Calculated properties

r2SCAN0 run on orthorhombic K₂GeO₃ (Cmc2₁, No. 36) finished: cell volume V (24 atoms) = 426.7 Å³
r2SCAN+rVV10 run on Tl5InS3 (P3) finished: cell volume V = 261.5 Å³, number of formula units Z = 1
r²SCAN run on Tl2Ru2O7 (Fd-3m) finished: conventional cell volume (88 atoms) = 1067 Å³, volume per atom = 12.12 Å³
PBEsol run on D022 NbAl3 (I4/mmm) finished: unit-cell volume = 125.0 Å³, number of atoms in the cell = 8
MACE-MPA-0 (machine-learned potential) run on Ba3ZrSnPbO9 (P3m1) finished: volume of the unit cell (15 atoms) = 232.4 Å³
r²SCAN run on monoclinic CsRb₃I₈ (Cm, No. 8) finished: volume of the conventional unit cell = 1286 Å³, number of formula units Z = 2, volume per atom = 53.59 Å³
MACE-MPA-0 (machine-learned potential) run on rhombohedral CaCN₂ (R-3m, No. 166) finished: unit cell volume (hexagonal axes) = 180.7 Å³, number of formula units Z = 3
PBEsol run on orthorhombic Ga₂SSe₂ (Imm2, No. 44) finished: cell volume = 234.4 Å³, number of atoms in the cell = 10
PBE run on HfTi3O8 (Immm) finished: unit cell volume = 267.3 Å³, number of formula units Z = 2
PBEsol run on orthorhombic Sr₃HfTaNbO₉ (Amm2, No. 38) finished: unit cell volume (Z = 2) = 397.4 Å³, volume per atom = 13.25 Å³
PBEsol run on orthorhombic YNi₂SiP (Fmm2, No. 42) finished: volume of the unit cell = 280.6 Å³, number of formula units Z = 4, volume per atom = 14.03 Å³
r2SCAN+rVV10 run on monoclinic Ag₂ZnSnS₄ (Pm, No. 6) finished: unit-cell volume = 163.8 Å³, number of formula units Z = 1
SevenNet-l3i5 (machine-learned potential) run on hexagonal Pt₂Si₃ (P6₃/mmc, No. 194) finished: volume of the unit cell = 162.6 Å³, number of atoms in the cell = 10
PBEsol run on rhombohedral MgZrH₆ (R-3m, No. 166) finished: volume of the unit cell (hexagonal axes, Z = 3) = 161.2 Å³, volume per atom = 6.718 Å³
LDA run on cubic BaSrZrTiO₆ (F-43m, No. 216) finished: unit-cell volume = 518.7 Å³, number of formula units Z = 4
SCAN run on cubic SrAlO₃ (Pm-3m, No. 221) finished: volume of the unit cell (5 atoms) = 54.48 Å³
PBE run on orthorhombic ordered Hf₀.₅Ti₀.₅Si (Pmn2₁, No. 31) finished: conventional cell volume (8 atoms) = 128.3 Å³
r²SCAN run on tetragonal HfNiPt₆ (P4/mmm, No. 123) finished: cell volume (8 atoms) = 122.2 Å³
HSE06 run on monoclinic Ba₃Zn₂Sb₄ (C2/m, No. 12) finished: unit cell volume = 606.8 Å³, number of formula units Z = 2
PBEsol run on cubic MoO₂ (Fm-3m, No. 225) finished: unit cell volume (12 atoms) = 117.7 Å³
r2SCAN+rVV10 run on monoclinic Sn₂GeSiO₈ (P2, No. 3) finished: volume of the unit cell = 119.5 Å³, number of formula units Z = 1
r²SCAN run on tetragonal Ti₂AlN (P4/nmm, No. 129) finished: unit cell volume (Z = 2) = 103.4 Å³
MACE-MPA-0 (machine-learned potential) run on hexagonal Co₂Al (P6₃/mmc, No. 194) finished: unit cell volume = 70.25 Å³, number of formula units Z = 2
PBEsol run on monoclinic KLa₂RuO₆ (C2/m, No. 12) (remark: not the ground state) finished: unit-cell volume = 295.7 Å³, number of formula units Z = 2, volume per atom = 14.79 Å³
PET-OMAD-S (machine-learned potential) run on tetragonal LaCu₂Sn₂ (P4/nmm, No. 129) finished: unit cell volume (10 atoms) = 207.9 Å³, volume per atom = 20.79 Å³
r²SCAN run on tetragonal Sc₂TcIn (P4/mmm, No. 123) finished: unit cell volume (4 atoms) = 78.36 Å³, volume per atom = 19.59 Å³
LDA run on tetragonal Pb₃MgO₄ (P4/mmm, No. 123) finished: unit cell volume (Z = 1) = 126.9 Å³
PBEsol run on PdAu2AgIn (P3m1) finished: volume of the conventional unit cell = 95.25 Å³, number of atoms in the cell = 5
HSE06+D3 run on rhombohedral HgZnSeS (R3m, No. 160) finished: cell volume V (hexagonal axes) = 281.8 Å³, number of formula units Z = 3
SevenNet-0 (machine-learned potential) run on orthorhombic BaPbTi₂O₆ (Pmm2, No. 25) (remark: doubtful: it relaxed to a cell whose proportions differ from the given one's by over 8%) finished: cell volume V (Z = 1) = 141.3 Å³
PBE run on trigonal TiMoN₂ (P-3m1, No. 164) finished: cell volume = 39.57 Å³, number of atoms in the cell = 4
PBEsol run on TiTa3O8 (P2/m) finished: unit cell volume (12 atoms) = 136.4 Å³